Simulation summary

SnPb2Si5 (Cm) by MACE-MPA-0 (machine-learned potential) → V/N 26.6 A^3/atom
La2TiPd4Sb3 (P-4m2, #115) by DFT (r2SCAN) → per-atom electron population of the occupied La(5d) states 2.2, normalized first moment of the occupied La 5d projected density of states about EF -2.32 eV, per-atom electron population of the occupied La(4f) states 0.2, normalized first moment of the occupied La 4f projected density of states about EF -1.74 eV, per-atom electron population of the occupied Ti(3d) states 2.7, normalized first moment of the occupied Ti 3d projected density of states about EF -1.83 eV
CaAg6Al6 (C2/m), neutral Ca-on-Ag antisite (site 1 of 3), 26-atom cell, from the pure elements by DFT (LDA) (remark: doubtful: it includes the strain energy of another functional's geometry) → formation enthalpy -1.40 eV
CaAgScSe3 (Cmcm, #63) by r2SCAN shifted to the HSE06 gap → calculated onset–gap separation (E_onset − E_gap) 0.22 eV, direct absorption onset at α = 10 μm⁻¹ 2.75 eV, direct optical absorption coefficient α at λ = 589 nm 2.5 per μm, ideal solar cell efficiency η (thickness L = 0.5 μm, direct absorption) 19.8 %